HSE06 + SOC predicts that CB electrons in cinnabar (HgS) has a maximum PF/τ at room temperature of 6.3 ×10¹⁰ W/(m K² s), a maximum PF/τ at 600 K of 21 ×10¹⁰ W/(m K² s) and a maximum PF/τ at 900 K of 41 ×10¹⁰ W/(m K² s). r²SCAN + SOC gives p-type transport in BaSnS2 (No. 14) a maximum S²σ/τ at room temperature for abs(S) ≥ 100 μV/K of 6.5 ×10¹⁰ W/(m K² s). r²SCAN + SOC gives holes in BaMgGe (P4/nmm) (remark: The undoped crystal's own electrons and holes change the coefficient by 10 μV/K or more up to 10²⁰ per cm³ at 300 K, up to 10²⁰ at 600 K and up to 10²¹ at 900 K, and the second set's often at heavier doping and lower temperature too. Those values hang on the overlap, and on giving electrons and holes the same relaxation time. r2SCAN can close a real gap. HSE06 gives these bands no gap) a maximum PF/τ at room temperature of 2.4 ×10¹⁰ W/(m K² s), a maximum PF/τ at 600 K of 7.1 ×10¹⁰ W/(m K² s) and a maximum PF/τ at 900 K of 12 ×10¹⁰ W/(m K² s). HSE06 + SOC predicts that CB electrons in CaBiO3 (No. 146) has a maximum PF/τ at room temperature of 10 ×10¹⁰ W/(m K² s), a maximum PF/τ at 600 K of 27 ×10¹⁰ W/(m K² s) and a maximum PF/τ at 900 K of 46 ×10¹⁰ W/(m K² s). HSE06 + SOC predicts that CB electrons in ordered MgSe0.8S0.2 (No. 71) has a maximum PF/τ at room temperature of 7.1 ×10¹⁰ W/(m K² s) and a maximum PF/τ at 600 K of 18 ×10¹⁰ W/(m K² s). r²SCAN + SOC predicts that holes in SrMgGe (Pnma) (remark: The undoped crystal's own electrons and holes change the coefficient by 10 μV/K or more up to 10¹⁹ per cm³ at 600 K and up to 10²⁰ at 900 K, and the second set's often at heavier doping and lower temperature too. Those values, of which some even have their sign reversed, hang on the gap, and on giving electrons and holes the same relaxation time. r2SCAN usually makes a gap too narrow. HSE06 gives these bands a gap of 0.35 eV) has a maximum S²σ/τ at room temperature for abs(S) ≥ 100 μV/K of 4.8 ×10¹⁰ W/(m K² s) and a maximum S²σ/τ at 600 K for abs(S) ≥ 100 μV/K of 18 ×10¹⁰ W/(m K² s). HSE06 + SOC gives electrons in Sn(AsO4)F (Pnma) a maximum PF/τ at room temperature of 2.6 ×10¹⁰ W/(m K² s), a maximum PF/τ at 600 K of 7.2 ×10¹⁰ W/(m K² s) and a maximum PF/τ at 900 K of 13 ×10¹⁰ W/(m K² s). HSE06 + SOC gives CB electrons in Y3NTe3 (No. 14) a maximum PF/τ at room temperature of 7.7 ×10¹⁰ W/(m K² s), a maximum PF/τ at 600 K of 17 ×10¹⁰ W/(m K² s) and a maximum PF/τ at 900 K of 22 ×10¹⁰ W/(m K² s). r²SCAN + SOC gives CB electrons in BaNb4O11 (No. 182) a maximum PF/τ at room temperature of 12 ×10¹⁰ W/(m K² s), a maximum PF/τ at 600 K of 18 ×10¹⁰ W/(m K² s) and a maximum PF/τ at 900 K of 21 ×10¹⁰ W/(m K² s). r²SCAN + SOC predicts that CB electrons in Sn3As4 (No. 215) (remark: The undoped crystal's own electrons and holes change the coefficient by 10 μV/K or more up to 10¹⁸ per cm³ at 900 K, and the second set's often at heavier doping and lower temperature too. Those values hang on the gap, and on giving electrons and holes the same relaxation time. r2SCAN usually makes a gap too narrow. HSE06 gives these bands a gap of 1.09 eV) has a maximum S²σ/τ at room temperature for abs(S) ≥ 100 μV/K of 7.6 ×10¹⁰ W/(m K² s) and a maximum S²σ/τ at 600 K for abs(S) ≥ 100 μV/K of 31 ×10¹⁰ W/(m K² s). HSE06 + SOC gives CB electrons in Sc2Se2S (No. 12) a maximum PF/τ at room temperature of 12 ×10¹⁰ W/(m K² s), a maximum PF/τ at 600 K of 29 ×10¹⁰ W/(m K² s) and a maximum PF/τ at 900 K of 48 ×10¹⁰ W/(m K² s). r²SCAN + SOC predicts that p-type transport in Ca2InAlS5 (No. 36) has a maximum PF/τ at 600 K of 24 ×10¹⁰ W/(m K² s) and a maximum PF/τ at 900 K of 33 ×10¹⁰ W/(m K² s).